DFT results

Task: estimate the GGA-PBEsol result for CaMg2Bi2 [P-3m1].
Answer: unit cell volume 147.4 Å³ and number of formula units Z 1

Q: What does GGA-PBE give for LuFe2Ga2Al [P6/mmm]?
A: The volume of the unit cell (18 atoms) is 284.8 Å³ and the volume per atom is 15.82 Å³.

Q: What does r2SCAN+D3(BJ) give for H2P2ZrO6 [P-3]?
A: The cell volume V (11 atoms) is 136.7 Å³ and the volume per atom is 12.43 Å³.

Q: What does rVV10 give for PbSnS2 [P63mc] (remark: doubtful: it relaxed to a cell whose proportions differ from the given one's by over 8%)?
A: The unit cell volume is 247.6 Å³ and the number of formula units Z is 2.

Task: estimate the r2SCAN+D3 result for (H3O)MgF3·6H2O [Pc].
Answer: conventional cell volume 448.8 Å³, number of atoms in the cell 52 and volume per atom 8.630 Å³

Q: What does r²SCAN give for BiCuW2O8 [P-1]?
A: The unit cell volume (12 atoms) is 159.8 Å³.

Q: What does GGA-PBE give for CaCo2 [Fd-3m]?
A: The volume of the unit cell is 376.6 Å³ and the number of formula units Z is 8.

Task: estimate the rVV10 result for HfSn2Se4Te2 [C2/m].
Answer: unit-cell volume 540.2 Å³, number of atoms in the cell 18 and volume per atom 30.01 Å³

Task: estimate the DFT-LDA result for GaAlN2 [R3m].
Answer: unit cell volume (hexagonal axes) 128.3 Å³ and number of formula units Z 3

Task: estimate the r2SCAN+U result for InMoO3 [R-3].
Answer: unit-cell volume (hexagonal axes) 374.7 Å³ and number of atoms in the cell 30

Q: What does MACE-MPA-0 (machine-learned potential) give for CrB-type zirconium monosilicide?
A: The unit cell volume (8 atoms) is 140.6 Å³.

Q: What does r2SCAN+U give for MoO2(SeO3) [P2_1/c]?
A: The volume of the conventional unit cell (28 atoms) is 415.2 Å³.

Q: What does r2SCAN+D3(BJ) give for CdLa2N2 [I4/mmm]?
A: The cell volume (Z = 2) is 194.0 Å³.

Task: estimate the r²SCAN result for Sc3Se4 [Cmmm].
Answer: volume of the conventional unit cell 318.6 Å³, number of formula units Z 2 and volume per atom 22.76 Å³

Q: What does PET-OMat-S (machine-learned potential) give for body-centered tetragonal indium?
A: The conventional cell volume (2 atoms) is 55.02 Å³.

Q: What does r²SCAN give for Y2SnICl [P2/m]?
A: The unit cell volume (10 atoms) is 334.9 Å³ and the volume per atom is 33.49 Å³.

Task: estimate the r²SCAN result for cubic perovskite lead metastannate [Pm-3m].
Answer: unit-cell volume 67.69 Å³ and number of atoms in the cell 5

Task: estimate the r²SCAN result for MgCuGa [I4mm].
Answer: unit cell volume 93.68 Å³ and number of atoms in the cell 6

Q: What does r²SCAN give for cadmium hydroxyfluoride [P2_12_12_1]?
A: The cell volume V (16 atoms) is 183.4 Å³.

Task: estimate the r²SCAN result for Zr3Al2N [P4132].
Answer: unit cell volume (24 atoms) 402.7 Å³

Task: estimate the HSE result for copper(I) sulfide [P6_122].
Answer: cell volume V 317.5 Å³, number of formula units Z 6 and volume per atom 17.64 Å³

Task: estimate the GGA-PBEsol result for BaZnOS [P63mc].
Answer: cell volume V (8 atoms) 166.6 Å³

Q: What does EAM (force field) give for AlCu [P4/nmm] (remark: doubtful: it relaxed to a cell whose proportions differ from the given one's by over 8%)?
A: The unit cell volume is 57.95 Å³ and the number of formula units Z is 2.

Task: estimate the B3LYP result for zincospiroffite (Zn2Te3O8) (remark: it relaxed far from the starting structure).
Answer: unit cell volume 869.4 Å³, number of formula units Z 4 and volume per atom 16.72 Å³